Calculated properties

crystal & space group & case & theory & result \\
\hline
Cd4OF6 & P42/nmc & at 300 K & DFT (r2SCAN) & lattice thermal conductivity (κ$_{l}$) along [100] 3.2 W m⁻¹ K⁻¹; LTC along the b-axis 3.2 W m⁻¹ K⁻¹; κ$_{L}$ along c 3.1 W m⁻¹ K⁻¹ \\
LaMo$_{3}$(BO$_{3}$)$_{4}$ & R32, rhombohedral & T = 600 K & r²SCAN+U & lattice contribution to the thermal conductivity 1.8 W m⁻¹ K⁻¹; isotopically pure lattice thermal conductivity 1.8 W m⁻¹ K⁻¹; lattice thermal conductivity at a crystallite size of 100 nm 1.6 W m⁻¹ K⁻¹; thermal diffusivity α (lattice only) 0.56 mm²/s; C$_{V}$ per unit volume 3.11 MJ/(m³ K); heat-capacity-weighted anharmonic linewidth (% of frequency) 5.4 \\
SrHfTe3 & C2/m & at 600 K & r²SCAN+rVV10 & lattice thermal conductivity (κ$_{l}$) along [100] 1.1 W m⁻¹ K⁻¹; LTC along the b-axis 0.98 W m⁻¹ K⁻¹; κ$_{L}$ along c 0.72 W m⁻¹ K⁻¹ \\
CuMnTeO$_{6}$ & P4$_{2}$nm, tetragonal & T = 300 K & r²SCAN+U & lattice thermal conductivity (κ$_{l}$) along [100] 9.6 W m⁻¹ K⁻¹; LTC along the b-axis 9.6 W m⁻¹ K⁻¹; κ$_{L}$ along c 11 W m⁻¹ K⁻¹ \\
P2Se & P21/m & at 600 K & r²SCAN+rVV10 & lattice contribution to the thermal conductivity 4.3 W m⁻¹ K⁻¹; isotopically pure lattice thermal conductivity 4.4 W m⁻¹ K⁻¹; lattice thermal conductivity at a crystallite size of 100 nm 3.3 W m⁻¹ K⁻¹; thermal diffusivity α (lattice only) 2.3 mm²/s; C$_{V}$ per unit volume 1.88 MJ/(m³ K); heat-capacity-weighted anharmonic linewidth (% of frequency) 2.0 \\
La$_{2}$CrSbO$_{7}$ & Imma, orthorhombic & T = 600 K & r²SCAN+U & lattice contribution to the thermal conductivity 2.2 W m⁻¹ K⁻¹; isotopically pure lattice thermal conductivity 2.2 W m⁻¹ K⁻¹; lattice thermal conductivity at a crystallite size of 100 nm 1.9 W m⁻¹ K⁻¹; thermal diffusivity α (lattice only) 0.77 mm²/s; C$_{V}$ per unit volume 2.91 MJ/(m³ K); heat-capacity-weighted anharmonic linewidth (% of frequency) 5.4 \\
ZnIrSbO$_{6}$ & P4$_{2}$nm, tetragonal & T = 600 K & DFT (r2SCAN) & lattice contribution to the thermal conductivity 8.0 W m⁻¹ K⁻¹; isotopically pure lattice thermal conductivity 8.1 W m⁻¹ K⁻¹; lattice thermal conductivity at a crystallite size of 100 nm 5.7 W m⁻¹ K⁻¹; thermal diffusivity α (lattice only) 2.3 mm²/s; C$_{V}$ per unit volume 3.44 MJ/(m³ K); heat-capacity-weighted anharmonic linewidth (% of frequency) 2.3 \\
niobium(V) oxytriiodide & C2, monoclinic & T = 300 K & r²SCAN+rVV10 & lattice contribution to the thermal conductivity 2.8 W m⁻¹ K⁻¹; isotopically pure lattice thermal conductivity 2.8 W m⁻¹ K⁻¹; lattice thermal conductivity at a crystallite size of 100 nm 2.4 W m⁻¹ K⁻¹; thermal diffusivity α (lattice only) 2.3 mm²/s; C$_{V}$ per unit volume 1.21 MJ/(m³ K); heat-capacity-weighted anharmonic linewidth (% of frequency) 1.7 \\
RbEu(SO$_{4}$)$_{2}$ & C2/c, monoclinic & T = 600 K & DFT (r2SCAN) & lattice thermal conductivity (κ$_{l}$) along [100] 0.46 W m⁻¹ K⁻¹; LTC along the b-axis 0.97 W m⁻¹ K⁻¹; κ$_{L}$ along c 0.91 W m⁻¹ K⁻¹ \\
Hf$_{3}$O$_{3}$N$_{2}$ & Cmcm, orthorhombic & T = 300 K & DFT (r2SCAN) & lattice thermal conductivity (κ$_{l}$) along [100] 17 W m⁻¹ K⁻¹; LTC along the b-axis 12 W m⁻¹ K⁻¹; κ$_{L}$ along c 18 W m⁻¹ K⁻¹ \\
TeSe$_{5}$ & C2, monoclinic & T = 600 K & r²SCAN+rVV10 & lattice contribution to the thermal conductivity 0.80 W m⁻¹ K⁻¹; isotopically pure lattice thermal conductivity 0.81 W m⁻¹ K⁻¹; lattice thermal conductivity at a crystallite size of 100 nm 0.71 W m⁻¹ K⁻¹; thermal diffusivity α (lattice only) 0.55 mm²/s; C$_{V}$ per unit volume 1.47 MJ/(m³ K); heat-capacity-weighted anharmonic linewidth (% of frequency) 6.5 \\
Ba$_{3}$MgRh$_{2}$O$_{9}$ & P6$_{3}$/mmc, hexagonal & T = 600 K & DFT (r2SCAN) & lattice contribution to the thermal conductivity 1.9 W m⁻¹ K⁻¹; isotopically pure lattice thermal conductivity 1.9 W m⁻¹ K⁻¹; lattice thermal conductivity at a crystallite size of 100 nm 1.7 W m⁻¹ K⁻¹; thermal diffusivity α (lattice only) 0.67 mm²/s; C$_{V}$ per unit volume 2.89 MJ/(m³ K); heat-capacity-weighted anharmonic linewidth (% of frequency) 3.9 \\